DFT results

| crystal | space group | system | functional | remark | result | expt. |
|---|---|---|---|---|---|---|
| BaSrCu2Se2F2 | #99 | substitutional nitrogen impurity at the selenium site, Wyckoff site 1a, (x, y, z) = (0, 0, 0.5), atomic chemical potentials minimizing the defect formation energy | r2SCAN with HSE06 band edges | - | formation energy in the +1 charge state with the Fermi level at the valence band maximum 3.62 eV; formation energy in the 0 charge state with the Fermi level at the valence band maximum 3.96 eV; formation energy in the -1 charge state with the Fermi level at the valence band maximum 5.03 eV | - |
| YbSi3 | #139 | neutral vacancy on the ytterbium sublattice (12-fold site), 64-atom cell, Yb-rich growth conditions | DFT-PBEsol | - | formation enthalpy 3.1 eV | - |
| InGa2Se2 | #160 | - | SG4 | - | mean atomic volume 22 Å3/atom | - |
| MgRh6As4 | #187 | - | DFT-r2SCAN | - | Bader volume averaged over Mg sites 6.3 Å3; Bader volume averaged over Rh sites 16.3 Å3; Bader volume averaged over As sites 15.6 Å3 | - |
| DyTlSe2 | #166 | - | DFT-PBEsol | - | lattice constant a 4.113 Å; c-axis length 22.66 Å; ρ_calc 7.875 g/cc; average nearest-neighbor distance 2.947 Å | a = 4.19 Å (α-NaFeO2 type), density 7.44 g/cm³ (α-NaFeO2 type, X-ray) |
| Zr5VAu2 | #115 | - | DFT-r2SCAN | - | Zr 4d PDOS per atom integrated over occupied states 3.2; normalized first moment of the occupied Zr 4d projected density of states about E_F -1.54 eV; V 3d PDOS per atom integrated over occupied states 3.8; normalized first moment of the occupied V 3d projected density of states about E_F -1.23 eV; Au 5d PDOS per atom integrated over occupied states 9.4; normalized first moment of the occupied Au 5d projected density of states about E_F -5.20 eV | - |
| HfZr2TiO8 | C222 | -3% biaxial strain in the (010) plane | PBEsol+DMFT | - | maximum dynamically screened moment of a d shell in the paramagnetic state 0.000 Bohr magnetons; maximum short-time (τ = 0) d-shell moment 1.159 Bohr magnetons | - |
| Cd2ZnBiSb | #160 | - | r2SCAN+D4 | - | heat of formation 0.0 eV/atom | - |
| LiSbBr6 | #12 | - | DFT-HSE06 | - | calculated bandgap energy 1.5 eV | - |
| Cr2RhC | #160 | - | DFT-r2SCAN | - | heat of formation 0.0 eV/atom | - |
| Hf2Pd2Ge | P4/mbm | - | DFT-r2SCAN | - | spectral reflectance R(λ) at 450 nm 54 %; spectral reflectance R(λ) at 550 nm 57 %; spectral reflectance R(λ) at 633 nm 58 %; spectral reflectance R(λ) at 650 nm 58 % | - |
| ordered Sn0.5Ge0.5Te | #160 | temperature: 300 | DFT-r2SCAN | - | κ_L along c at 300 K (r2SCAN-BTE) 0.91 W/mK | - |
| Na2BiSnBr8 | #10 | - | DFT-HSE06 | - | calculated direct band gap 0.84 eV; calculated band gap including spin-orbit coupling 0.76 eV | - |
| C15H12ClN3O4 | Cc | - | r2SCAN+rVV10 | - | heat of formation -0.1 eV/atom | - |
| Sr5Ge3 | #140 | - | r2SCAN + SOC | The undoped crystal's own electrons and holes change the coefficient by 10 μV/K or more up to 10²¹ per cm³ at 300 K, up to 10²¹ at 600 K and up to 10²¹ at 900 K, and the second set's often at heavier doping and lower temperature too. Those values, of which some even have their sign reversed, hang on the overlap, and on giving electrons and holes the same relaxation time. r2SCAN can close a real gap. HSE06 gives these bands no gap | undoped Seebeck coefficient at 300 K 17 uV/K; undoped Seebeck coefficient at 600 K 7 uV/K; undoped Seebeck coefficient at 900 K -10 uV/K | - |
| Co8Rh2Pt | C2/m | - | DFT-r2SCAN | - | average Bader charge of Co 0.23 e; average Bader charge of Rh -0.47 e; average Bader charge of Pt -0.95 e | - |